First-principles data

* C17H16HgO2S2 (P21, no. 4): r²SCAN+rVV10 occupation n_2p per O atom 4.4, normalized first moment of the occupied O 2p projected density of states about the VBM -4.06 eV, occupation n_3p per S atom 4.1, normalized first moment of the occupied S 3p projected density of states about the VBM -2.68 eV
* cesium lithium manganese bromide Cs4LiMn3Br12 (Im-3m, no. 229): r²SCAN+U+rVV10 occupation n_5p per Cs atom 6.0, centroid of the occupied Cs 5p PDOS (EF = 0) -6.89 eV, occupation n_3d per Mn atom 5.2, centroid of the occupied Mn 3d PDOS (EF = 0) -3.83 eV, occupation n_4p per Br atom 5.6, centroid of the occupied Br 4p PDOS (EF = 0) -1.84 eV